Calculated properties

[PBEsol+DMFT] monoclinic Fe2AlCd11 in Cm: electronic heat capacity coefficient = 113.90 mJ/(mol K²)